Computed values

Formula	Space group	Method	Mean electron mass [m_e]
C8H6Br2CdN4	Cmcm	r²SCAN+rVV10	6.10